First-principles data

DFT-r2SCAN run on LiAlSiC2 [P21/c, #14] finished: heat of formation = -0.17 eV/atom
r²SCAN+rVV10 run on cesium iron sulfide CsFe2S3 [Cmcm, #63] finished: shear modulus = 13.5 GPa, Young's modulus = 33.5 GPa, Poisson's ratio (μ) = 0.24, mass density = 3.80 g/cc, incompressibility K = 18.7 GPa, A_U = 2.2